DFT results

According to r2SCAN, gallium mononitride (GaN) (P6_3cm, No. 185) has a unit cell volume (Z = 18) of 561.6 Å³ and a volume per atom of 15.60 Å³.